First-principles data

According to r2SCAN, MoYN3 in Cmcm (at 600 K) has a cubic-to-harmonic force ratio in percent at classical thermal displacements of 18, a 4ph percentage of the scattering rate of heat-carrying modes of 7 and a 100 × κC/(κP + κC) of 6. According to r2SCAN, Sn6PtNi2 in P-31m has a Fermi-level density of states g(EF) in the presence of SOC of 0.48 per eV per atom. At the r2SCAN+U level, InV(PO4)2 in C2/m shows a calculated smallest direct gap of 1.73 eV. According to rVV10, C16Co2F24Se8 in P-1 (on the lattice of C16Co2F24S8) has a largest single-site spin moment (m_max) of 0.678 μB. At the PBEsol level, pyrochlore Nb2Cd2O7 shows a lowest q = 0 optical phonon frequency ν_opt (minus sign if imaginary) of -92.40 1/cm, a direction-averaged optical dielectric constant of 6.621, a directionally averaged long-wavelength refractive index of 2.573 and an optical birefringence (extraordinary minus ordinary) of 0.000. At the PBEsol level, a FeV(213) slab in I4/mcm shows a γ_surf of 2.60 J/m². At the r2SCAN level, the Hf 4f core level of tetragonal HfO2 (reference: hafnium, in space group 194) shows a BE relative to the VBM of 14.19 eV, a BE shift of -0.01 eV, an initial-state contribution to the binding energy shift of -1.92 eV and a BE shift due to core-hole screening of 1.91 eV. According to r2SCAN, Zn2Mg3O5 in Immm (at 4 GPa) has a lattice thermal conductivity (κxx + κyy + κzz)/3 at 300 K of 16.54 W/m-K and an average κL at 300 K (isotopically pure) of 16.93 W/m-K. According to SCAN, CrTi4C4 in I4/m has a density of electronic states g(E) within roughly 0.2 eV on either side of the Fermi level of 0.285 states/eV per atom, a spin polarization ratio near the Fermi energy of 5.84 % and a largest single-site spin moment (m_max) of 2.747 μB. At the HISS level, CoFeLa2O6 in R-3 shows a calculated VBM–CBM gap of 3.98 eV. According to r2SCAN, zircon VLuO4 has an αV/3 at 1000 K of 5.2 ppm/K and an αV/3 at 1300 K of 5.3 ppm/K. At the r2SCAN level, InZnCu2S4 in I-42m shows an Im ε_inter at ħω = 0.5 eV of 16, an Im ε_inter at ħω = 0.75 eV of 4.8, an Im ε_inter at ħω = 1 eV of 1.6, an Im ε_inter at ħω = 1.25 eV of 0.26, an Im ε_inter at ħω = 1.5 eV of 0.18 and an Im ε_inter at ħω = 2 eV of 0.71. At the r2SCAN level, Ni2AgS4 in Fd-3m shows a L* of 72, a CIE a* of 1, a b* value of 4 and a colour coordinate C* (CIELAB) of 4. At the HSE03 level, Zn2AgCu2Ca in P-3m1 shows a bulk modulus of 59 GPa. At the r2SCAN+U level, NiRuSbO6 in P-31c shows a net spin moment of 0.00 μB per atom. At the r2SCAN level, an Ir2CaP2(103) slab in I4/mmm shows an E_vac − EF of 3.78 eV. At the r2SCAN+SOC level, RuMn3S6 in R-3 shows a total spin magnetisation (μ₀M_spin) of 0.74 T. At the r2SCAN+rVV10 level, C12H26Cl2N2O4Pd in P-1 shows a B/G ratio of 1.87, a P-wave velocity VP of 3.84 km s⁻¹, a shear wave velocity of 2.15 km s⁻¹, an average acoustic velocity of 2.39 km s⁻¹, a Debye temperature θD of 353 K and a glass limit of κ_lat of 1.1 W/m-K. According to r2SCAN, Y2VO8As in I-4m2 has an E_form of -2.96 eV atom⁻¹. According to r2SCAN, ZnPdLaCa in F-43m has an atomic volume of 24.2 A^3/atom. According to r2SCAN, GaPdBaGe2 in I-4m2 has an electric field gradient (EFG) Vzz at germanium nuclei of -7.57 ×10²¹ V/m², an EFG asymmetry parameter η at the Ge site of 0.86, an absolute value of the nuclear quadrupole coupling constant of germanium of 35.9 MHz and a highest zero-field quadrupole resonance frequency of the Ge nuclei of 5.60 MHz. At the r2SCAN level, InP4N7 in Pmn21 (remark: signs depend on the cell's orientation) shows a Pockels tensor component r33 (electronic part) of -0.71 pm/V, a Pockels tensor component r51 (electronic part) of 1.20 pm/V, a Pockels tensor component r13 (electronic part) of 1.14 pm/V, a Pockels tensor component r23 (electronic part) of 0.34 pm/V and a Pockels tensor component r42 (electronic part) of 0.34 pm/V. According to r2SCAN+U, SrMnSe2O6 in P21/c has an effective mass of electrons of 6.30 m_e. According to r2SCAN+U+rVV10, MoTlKCl6 in P-31c has a density of states effective mass for electrons of 5.2 m_e, a conduction band effective density of states Nc at 300 K of 3e+20 cm^-3, a CB1–CB2 separation within the CBM spin channel of 1.16 eV, a mh of 3.1 m_e, a hole DOS effective mass of 3.9 m_e and a valence band effective density of states Nv at 300 K of 1.9e+20 cm^-3. At the HSE06 level, La6MnZnN2 in I4/mmm (-1.2% biaxial strain in the (110) plane) (remark: doubtful) shows an energy difference ΔE with respect to the unstrained lattice of 2.086 meV/atom and a mean in-plane stress (negative in compression) of -1.124 GPa. According to r2SCAN+SOC, vacancy-ordered double perovskite RuCs2Br6 has a MAE/V of 0.36 MJ/m³ and a magnetocrystalline anisotropy (MCA) of 0.67 meV per magnetic atom. At the HSEsol level, an Al8Rh(100) slab in I4/mmm (8.4 Å film) shows a density of electronic states g(E) within roughly 0.2 eV on either side of the Fermi level of 0.319 states/eV per atom. At the DD-RSH-CAM level, the Sm self-interstitial in rhombohedral SmOF (remark: 4f levels left out) shows a trap level Et − Ev (2+/3+) of 4.90 eV, a trap depth Ec − Et (2+/3+) of 3.09 eV, a trap level Et − Ev (+/2+) of 5.30 eV, a trap depth Ec − Et (+/2+) of 2.70 eV, a trap level Et − Ev (0/+) of 6.39 eV and a trap depth Ec − Et (0/+) of 1.61 eV. According to SCAN, SnSi2O6 in C222 (on the lattice of Si2GeO6) has an effective mass of electrons of 0.62 m_e. At the r2SCAN with independent particles and HSE06's gap level, TaKOBr4 in C2 shows an Abbe coefficient of 12.2, a variation of the optical absorption onset with polarisation of 0.30 eV, an electronic contribution to the relative permittivity at the independent-particle level of 4.01, a theoretical maximum solar cell efficiency for a film 500 nm thick of 1.5 % and an α(589 nm) of 0.00 per μm. At the HSE06 level, FeNa6S4 in P63mc shows a calculated VBM–CBM gap of 2.43 eV. At the r2SCAN+rVV10 level, Ni6VNb in P-6m2 shows a density of electronic states g(E) within roughly 0.4 eV on either side of the Fermi level of 0.736 states/eV per atom.